Computed values

With MACE-MPA-0 (machine-learned potential), we obtain for MgCdGe2P3As in P1 a unit cell volume (8 atoms) of 187.3 Å³ and a volume per atom of 23.41 Å³. Calculations on YScN$_2$ in No. 123 with GGA-PBEsol yield a unit cell volume (Z = 1) of 51.37 Å³. Calculations on Mg3NiO4 in Pm-3m with PET-OMat-S (machine-learned potential) (remark: not the ground state) yield a conventional cell volume of 76.59 Å³, a number of formula units Z of 1 and a volume per atom of 9.574 Å³. Calculations on Pb$_5$HgSe$_3$Te$_3$ in No. 156 with HSE yield a unit cell volume (Z = 1) of 373.7 Å³. Calculations on Zn$_2$SmNd in No. 225 with PET-OMat-S (machine-learned potential) yield a unit cell volume (16 atoms) of 392.2 Å³. With PET-OMAD-S (machine-learned potential), we obtain for Zr$_5$Cu$_3$ in No. 123 a cell volume V of 145.9 Å³ and a number of atoms in the cell of 8. With r²SCAN, we obtain for ZrCu in Cm a unit-cell volume (16 atoms) of 277.6 Å³. With MACE-MPA-0 (machine-learned potential), we obtain for beta-TiIr in No. 221 a unit cell volume of 29.87 Å³ and a number of atoms in the cell of 2. Calculations on CaPt$_2$Au$_4$ in No. 139 with r²SCAN yield a cell volume (Z = 2) of 259.7 Å³. Calculations on YbAu$_2$ in No. 139 with r²SCAN yield a conventional cell volume of 124.9 Å³ and a number of formula units Z of 2. Calculations on Ca$_5$Zn$_4$Sn in No. 123 with r²SCAN yield a conventional cell volume (10 atoms) of 251.2 Å³. Calculations on Sc$_2$In$_2$Al$_3$N$_7$ in No. 160 with GGA-PBEsol yield a unit cell volume (hexagonal axes) of 434.2 Å³ and a number of formula units Z of 3. With rev-vdW-DF2, we obtain for Zr$_2$NBr$_2$ in No. 164 a cell volume V (Z = 1) of 97.80 Å³. With r²SCAN, we obtain for NiSi$_2$ in No. 225 a cell volume V (12 atoms) of 155.9 Å³. With HSE, we obtain for γ′-Fe$_4$N in No. 221 a unit-cell volume (5 atoms) of 56.40 Å³. Calculations on TaRuNiCu in No. 2 with r²SCAN yield a unit cell volume (4 atoms) of 52.71 Å³. Calculations on FeTiN$_2$ in No. 194 with r²SCAN yield a conventional cell volume of 76.24 Å³ and a number of formula units Z of 2. With HSE, we obtain for Cd2Si2P3As in C2 a unit-cell volume of 349.6 Å³ and a number of formula units Z of 2. With r²SCAN+rVV10, we obtain for CaCoIn in No. 62 (remark: doubtful: a missing or small moment may come from starting with too little spin, or none) a unit cell volume (Z = 4) of 244.2 Å³. Calculations on CoNi$_7$Si$_2$Ge$_2$ in No. 6 with GGA-PBEsol yield a unit cell volume of 132.1 Å³ and a number of atoms in the cell of 12. Calculations on Li$_2$AlGaSe$_4$ in No. 82 with HSE yield a unit cell volume of 372.8 Å³ and a number of atoms in the cell of 16. With MACE-MPA-0+D3(BJ) (machine-learned potential), we obtain for MgHfO3 in P4mm a volume of the conventional unit cell (5 atoms) of 69.38 Å³. With GGA-PBEsol, we obtain for SrCa5Te6 in C2/m a unit-cell volume (24 atoms) of 769.7 Å³. With PET-OMAD-S (machine-learned potential), we obtain for Sc$_3$Cu in No. 71 a unit-cell volume (Z = 2) of 159.4 Å³ and a volume per atom of 19.93 Å³. With r²SCAN, we obtain for Rb$_2$HgO$_2$ in No. 139 a conventional cell volume of 243.6 Å³, a number of atoms in the cell of 10 and a volume per atom of 24.36 Å³. Calculations on Ca$_4$TaNbN$_6$ in No. 5 with HSE yield a unit-cell volume of 367.0 Å³ and a number of formula units Z of 2. Calculations on alpha-La$_2$S$_3$ with revPBE yield a unit cell volume of 515.4 Å³, a number of atoms in the cell of 20 and a volume per atom of 25.77 Å³. Calculations on KSc17Se25 in Cm with r²SCAN yield a unit cell volume of 2264 Å³ and a number of formula units Z of 2. With r²SCAN, we obtain for Ti$_9$Al$_3$C$_2$N in No. 164 a unit-cell volume (Z = 1) of 214.7 Å³. Calculations on AuGa$_2$ in No. 164 with r²SCAN yield a volume of the unit cell of 53.76 Å³ and a number of formula units Z of 1. With revPBE, we obtain for Tl$_2$Hg$_3$Te$_4$ in No. 15 (remark: it relaxed far from the starting structure) a unit cell volume (Z = 4) of 1887 Å³. Calculations on ZnCo$_3$Al$_2$ in No. 123 with PET-OMat-S (machine-learned potential) yield a unit cell volume (6 atoms) of 70.03 Å³ and a volume per atom of 11.67 Å³.